DFT results

With r2SCAN+rVV10 with HSE06 band edges, we obtain for S substituting for O (S_O) in C10H12CdN4O4 (space group #2) (Wyckoff 2i, at 0.13 0.29 0.89 in direct coordinates) (remark: further charges may be stable) a unpaired electrons (charge +1) of 1 and a unpaired electrons (charge 0) of 0.00.

Calculations on holes in Sr2InAlS5 (space group #36) with r2SCAN + spin-orbit coupling yield a Seebeck coefficient at 300 K (doping 1e+18 per cm³) of 616 μV/K, a Seebeck coefficient at 300 K (doping 1e+19 per cm³) of 419 μV/K, a Seebeck coefficient at 300 K (doping 1e+20 per cm³) of 236 μV/K and a Seebeck coefficient at 300 K (doping 1e+21 per cm³) of 110 μV/K.

Calculations on Ga4SnS7 (space group #7) with r2SCAN meta-GGA yield a mean on site force constant (Ga) of 186 N/m, a mean on site force constant (Sn) of 76 N/m and a mean on site force constant (S) of 146 N/m.

Calculations on La2CuSiN4 (space group #1) with r2SCAN meta-GGA yield a theoretical band gap of 0.00 eV.